Simulation summary

We ran DFT-r2SCAN on Fe3Ni2 in #123 and found that its unit cell volume (Z = 2) is 113.2 Å³. We ran r2SCAN+rVV10 on Cs2GeCl6 in Fm-3m and found that its conventional cell volume (36 atoms) is 1045 Å³. We ran r2SCAN+rVV10 on CsTaTeO6 in #149 and found that its cell volume is 161.4 Å³, its number of atoms in the cell is 9 and its volume per atom is 17.93 Å³. We ran GFN1-xTB (tight binding) on InGa4Al2N7 in #160 and found that its unit cell volume (hexagonal axes, Z = 3) is 561.0 Å³ and its volume per atom is 13.36 Å³. When Cu8Si in #139 is calculated with DFT-r2SCAN, the cell volume (Z = 2) is 207.2 Å³. We ran DFT-HSE06 on Ir5RhCo4 in #38 (remark: doubtful: the cell isn't fully relaxed) and found that its unit cell volume (Z = 2) is 270.2 Å³. We ran PET-OMat-S (machine-learned potential) on In2Ga2P3As in #6 and found that its cell volume V (8 atoms) is 194.3 Å³. When K2Ag2GeS4 in Fddd is calculated with DFT-PBEsol, the cell volume (Z = 8) is 1725 Å³. We ran DFT-r2SCAN on Ti2ZnGe3 in #38 and found that its unit cell volume is 188.1 Å³ and its number of atoms in the cell is 12. When NbTe4 in #124 is calculated with DFT-PBEsol, the unit-cell volume (10 atoms) is 286.0 Å³. We ran DFT-r2SCAN on NiRh5Al6 in #71 and found that its unit cell volume is 312.5 Å³ and its number of atoms in the cell is 24. When RuPdNi2Ge2 in P4mm is calculated with HSE03, the conventional cell volume is 78.26 Å³ and the number of formula units Z is 1.